Simulation summary

Within r2SCAN, SrPb$_4$Se$_4$S (space group Immm) is found to have a unit cell volume of 584.5 Å³, a number of atoms in the cell of 20 and a volume per atom of 29.23 Å³.
Within r2SCAN, UTe7O24 (space group R-3, no. 148) is found to have a unit cell volume (hexagonal axes) of 1153 Å³ and a number of formula units Z of 3.
Within PBEsol, Nb (columbium) is found to have a unit cell volume of 34.90 Å³ and a number of atoms in the cell of 2.
Cs2HgGeCl6 (space group Fm-3m) was studied in WC, where its unit cell volume (40 atoms) equals 1164 Å³.